{"compound": "rhombohedral Ta3V3RhNi", "space_group": "R3", "method": "r2SCAN", "conventional cell volume (hexagonal axes, Z = 3) [Å³]": 355.3, "volume per atom [Å³]": 14.80}
{"compound": "tetragonal In5As4Sb", "space_group": "I-4", "method": "r²SCAN+SOC", "unit cell volume [Å³]": 594.7, "number of formula units Z": 2}